Simulation summary

AlAuTe2 (Ibam, orthorhombic)
functional: r²SCAN+SOC
intrinsic conductivity normalised by the relaxation time τ at 600 K: 0.00013 ×10¹⁸ per Ω m s
intrinsic conductivity normalised by the relaxation time τ at 900 K: 0.0066 ×10¹⁸ per Ω m s

Al3Ca3Ge2Zn (P-62m, hexagonal)
functional: r2SCAN
Fermi-level density of states: 0.30 per eV per atom